Calculated properties

Compound	Space group	Method	Remark	Result
Na2Ca3HfO6	C2/m	DFT (r2SCAN)	-	unit cell volume (24 atoms) 308.9 Å³
SnCdAg<sub>2</sub>S<sub>4</sub>	I-42m, no. 121	vdW-DF-cx	-	unit cell volume (16 atoms) 388.5 Å³
ZrSc<sub>5</sub>Si<sub>4</sub>	P4/m, no. 83	DFT (PBE)	-	unit cell volume 192.4 Å³; number of formula units Z 1
ferrite (Fe)	-	DFT (r2SCAN)	-	unit cell volume (2 atoms) 23.48 Å³; volume per atom 11.74 Å³
TiMnCaN<sub>3</sub>	C2/m, no. 12	r²SCAN+U	-	unit cell volume 282.7 Å³; number of formula units Z 4; volume per atom 11.78 Å³
Rh<sub>2</sub>TaMg	P4/mmm, no. 123	TPSS	-	unit cell volume (Z = 1) 62.51 Å³; volume per atom 15.63 Å³
Zn<sub>3</sub>BaSi	R3m, no. 160	HSE12s	-	unit cell volume (hexagonal axes) 359.0 Å³; number of formula units Z 3; volume per atom 23.93 Å³
ZrBi<sub>2</sub>BaO<sub>6</sub>	R-3, no. 148	DFT (r2SCAN)	-	unit cell volume (hexagonal axes, Z = 3) 527.2 Å³
In<sub>4</sub>SeS<sub>3</sub>	Pmn2<sub>1</sub>, no. 31	r²SCAN+rVV10	-	unit cell volume 482.9 Å³; number of formula units Z 2
BaCm<sub>2</sub>Si<sub>3</sub>O<sub>10</sub>	P2<sub>1</sub>/m, no. 11	DFT (r2SCAN)	-	unit cell volume (32 atoms) 455.4 Å³
ReEuBa<sub>2</sub>O<sub>6</sub>	Fm-3m, no. 225	SevenNet-0 (machine-learned potential)	not the ground state	unit cell volume (40 atoms) 635.8 Å³; volume per atom 15.90 Å³
Mn<sub>4</sub>W<sub>2</sub>TaB<sub>4</sub>	I4/mmm, no. 139	DFT (r2SCAN)	-	unit cell volume (Z = 2) 230.3 Å³; volume per atom 10.47 Å³
Ni<sub>3</sub>C	R-3c, no. 167	PET-OMat-S (machine-learned potential)	-	unit cell volume (hexagonal axes, 24 atoms) 235.2 Å³; volume per atom 9.802 Å³
CoFe<sub>2</sub>La<sub>6</sub>Ba<sub>3</sub>	P-31m, no. 162	hybrid DFT (HSE06)	-	unit cell volume 444.8 Å³; number of formula units Z 1
chalcopyrite CdSnP2	I-42d	PBE0	-	unit cell volume 406.6 Å³; number of atoms in the cell 16
Hg<sub>4</sub>MgTe<sub>5</sub>	P3m1, no. 156	r²SCAN+rVV10	-	unit cell volume (20 atoms) 690.4 Å³
Ga<sub>3</sub>In<sub>3</sub>S<sub>2</sub>Se<sub>4</sub>	Cm, no. 8	PBE+D3(BJ)	-	unit cell volume 617.9 Å³; number of formula units Z 2
hexagonal WSi<sub>2</sub>	-	PET-MAD-S 1.6 (machine-learned potential)	-	unit cell volume (Z = 3) 119.3 Å³
InGa5Te6	Cm	PBE+D3(BJ)	-	unit cell volume (24 atoms) 732.9 Å³
dolomite CaMgC2O6	R-3	DFT (PBEsol)	-	unit cell volume (hexagonal axes) 318.7 Å³; number of formula units Z 3
W<sub>4</sub>BS	I-4m2, no. 119	DFT (PBE)	-	unit cell volume 172.2 Å³; number of formula units Z 2; volume per atom 14.35 Å³
BaAl2ZrO6	P21/m	MACE-MPA-0 (machine-learned potential)	-	unit cell volume 294.4 Å³; number of atoms in the cell 20
Ga2NP	P1	hybrid DFT (HSE06)	-	unit cell volume 122.8 Å³; number of atoms in the cell 8
BiZnCu	Cmcm, no. 63	rVV10	-	unit cell volume (12 atoms) 252.8 Å³; volume per atom 21.06 Å³
AlAu	Pnma, no. 62	BEEF-vdW	doubtful: it relaxed to a cell whose proportions differ from the given one's by over 8%	unit cell volume 143.0 Å³; number of atoms in the cell 8
Pt<sub>2</sub>Ta	Cmcm, no. 63	DFT (r2SCAN)	-	unit cell volume (12 atoms) 193.9 Å³; volume per atom 16.16 Å³
Sn<sub>2</sub>VHfO<sub>8</sub>	Immm, no. 71	DFT (r2SCAN)	-	unit cell volume (Z = 2) 280.0 Å³; volume per atom 11.67 Å³
AgMgP	P4/nmm, no. 129	DFT (r2SCAN)	-	unit cell volume 105.7 Å³; number of atoms in the cell 6; volume per atom 17.61 Å³
InIr<sub>5</sub>Ca<sub>2</sub>Si<sub>2</sub>	P4/mbm, no. 127	DFT (r2SCAN)	-	unit cell volume 332.6 Å³; number of atoms in the cell 20
LiMg2AlTeSe3	Pmn21	r²SCAN+rVV10	-	unit cell volume (Z = 2) 419.2 Å³
AlSb	F-43m	SevenNet-l3i5+D3(BJ) (machine-learned potential)	-	unit cell volume (Z = 4) 233.7 Å³
Bi<sub>2</sub>S<sub>2</sub>Te	I4<sub>1</sub>md, no. 109	DFT (PBE)	-	unit cell volume (Z = 4) 727.4 Å³